First-principles data

1. WGe<sub>2</sub> (tungsten digermanide) (#139): DFT-PBEsol unit cell volume (Z = 2) 89.47 Å³
2. PbSi<sub>2</sub> (#156): DFT-PBEsol unit cell volume (Z = 2) 156.0 Å³, volume per atom 26.00 Å³
3. Zr<sub>2</sub>LiS<sub>4</sub> (#10): DFT-PBEsol unit cell volume (7 atoms) 137.8 Å³, volume per atom 19.69 Å³
4. W3Si2Ge4 (C2): SG4 unit cell volume 258.4 Å³, number of atoms in the cell 18
5. La<sub>12</sub>In<sub>3</sub>Al (#123): DFT (r2SCAN) unit cell volume 515.8 Å³, number of atoms in the cell 16
6. Ba<sub>3</sub>Sc<sub>2</sub>IrO<sub>9</sub> (#164): hybrid DFT (HSE06) unit cell volume (Z = 1) 207.2 Å³
7. Co<sub>3</sub>Cu (#12): DFT-PBE unit cell volume 89.77 Å³, number of atoms in the cell 8
8. BaSrAg<sub>4</sub> (#71): HISS unit cell volume 353.1 Å³, number of atoms in the cell 12
9. CdCuGe (#46): DFT-PBEsol unit cell volume 198.1 Å³, number of atoms in the cell 12, volume per atom 16.51 Å³
10. Hf<sub>3</sub>C<sub>2</sub>O (#164): DFT (LDA) unit cell volume (Z = 1) 70.86 Å³
11. AlB2-type titanium diboride (#191): hybrid DFT (HSE06) unit cell volume 25.18 Å³, number of atoms in the cell 3
12. CaMg<sub>2</sub>P<sub>2</sub>O<sub>8</sub> (#147): optB88-vdW unit cell volume (Z = 1) 175.0 Å³
13. CoAgSn<sub>2</sub> (#164): TM (remark: doubtful: the cell isn't fully relaxed) unit cell volume (Z = 1) 76.28 Å³, volume per atom 19.07 Å³
14. GeSn<sub>2</sub>N<sub>4</sub> (#122): DFT (LDA) unit cell volume (28 atoms) 354.3 Å³
15. rock salt aluminum arsenide: DFT-PBEsol unit cell volume 144.9 Å³, number of formula units Z 4
16. Ag3Al (Pm-3m): PET-OMat-S (machine-learned potential) unit cell volume 68.54 Å³, number of formula units Z 1